At the PBE+D3(BJ) level, Sn5S2Se8 in P-3m1 (remark: doubtful) shows a unit cell volume (15 atoms) of 372.5 Å³.

According to PET-OMat-S (machine-learned potential), FeNi5As in P4/mmm has a unit cell volume of 84.73 Å³ and a number of formula units Z of 1.

At the r²SCAN level, Mg3Hf5B8 in P-6m2 shows a unit cell volume of 207.8 Å³ and a number of formula units Z of 1.

At the PBE+D3 level, sulphotsumoite (Bi3Te2S) shows a unit cell volume (12 atoms) of 387.6 Å³ and a volume per atom of 32.30 Å³.

At the BLYP level, Ag2HgSiO4 in I-42m shows a unit cell volume (16 atoms) of 251.7 Å³.

According to PET-OMat-S (machine-learned potential), Ba2LuPO6 in Fm-3m has a unit cell volume (Z = 4) of 515.1 Å³.

At the SevenNet-0 (machine-learned potential) level, Ca2HfZrO6 in I4/m shows a unit cell volume of 267.9 Å³ and a number of formula units Z of 2.

According to HSE06, ZnO2 in Pa-3 has a unit cell volume (12 atoms) of 117.4 Å³ and a volume per atom of 9.783 Å³.

According to MACE-MPA-0 (machine-learned potential), SrLi9Co2 in P6/mmm has a unit cell volume of 233.5 Å³ and a number of formula units Z of 1.

At the rigid-ion Morse (force field) level, SnSi2O6 in C2 shows a unit cell volume (Z = 2) of 266.6 Å³.

According to r²SCAN, Hf2ZrPd3 in P4/mmm has a unit cell volume of 110.6 Å³, a number of formula units Z of 1 and a volume per atom of 18.43 Å³.

At the PET-MAD-S 1.6 (machine-learned potential) level, Ca2MgAg4In3 in P-4m2 shows a unit cell volume (10 atoms) of 236.2 Å³ and a volume per atom of 23.62 Å³.

At the TPSS level, barium aluminum niobate in Pmm2 shows a unit cell volume (Z = 1) of 130.9 Å³.

According to vdW-DF-cx, L12 FePt3 in Pm-3m has a unit cell volume (Z = 1) of 57.72 Å³.

At the r2SCAN+rVV10 level, K2SnAs2Se6 in P-3 shows a unit cell volume (11 atoms) of 315.9 Å³.

At the GGA-PBEsol level, Mg4Hf4Cu3AgZn4 in P-43m shows a unit cell volume (16 atoms) of 262.9 Å³.